Simulation summary

K$_2$Ca$_2$SbBi (P4mm), neutral Sb$_\text{Bi}$ center, 24-atom supercell, elemental reference states; MACE-MPA-0 (machine-learned potential); E$_{form}$: -0.30 eV
In5Al3As8 (Cm), neutral As vacancy (site 7 of 8), 32-atom cell, from the pure elements; mBEEF (remark: doubtful: it includes the strain energy of another functional's geometry); E$_{form}$: 2.94 eV
In2Ga3AsSb4 (Cm), neutral Ga vacancy (site 3 of 3), 30-atom cell, from the pure elements; MACE-MPA-0+D3(BJ) (machine-learned potential); E$_{form}$: 1.48 eV
SrPd$_2$P$_2$ (I4/mmm), neutral V$_\text{Sr}$ center, under strontium-rich conditions; r2SCAN; E$_{form}$: 3.65 eV
Ru4Si3 (Pnma), neutral Si vacancy, site 4c at 0.15 0.25 0.97, Si-rich; r2SCAN; E$_{form}$: 2.13 eV
Mn3GaC (Pm-3m), neutral Mn vacancy, Mn-rich; r2SCAN; E$_{form}$: 1.34 eV
Ca$_3$Zn$_8$In$_3$ (C2/m), neutral V$_\text{In}$ center (12-fold site), 28-atom supercell, elemental reference states; vdW-DF2 (remark: doubtful: it includes the strain energy of another functional's geometry); E$_{form}$: 0.09 eV
K$_2$YSbTe$_4$ (P2/m), neutral Y$_\text{Sb}$ center, 32-atom supercell, elemental reference states; r2SCAN+rVV10; E$_{form}$: -4.29 eV
geikielite (MgTiO3) (R-3), neutral O vacancy, O-rich; r2SCAN; E$_{form}$: 6.41 eV
CdHg$_3$ZnSe$_5$ (Imm2), neutral V$_\text{Hg}$ center (site 1 of 3), 30-atom supercell, elemental reference states; LDA (remark: doubtful: it includes the strain energy of another functional's geometry); E$_{form}$: 2.61 eV
stannite Cu2ZnSiTe4 (I-42m), neutral Cu vacancy, Cu-rich; r2SCAN+rVV10; E$_{form}$: 0.03 eV
La$_6$Ga$_2$NO (Fm-3m), neutral La$_\text{i}$ center, 30-atom supercell, elemental reference states; PET-MAD-S 1.6 (machine-learned potential); E$_{form}$: 1.54 eV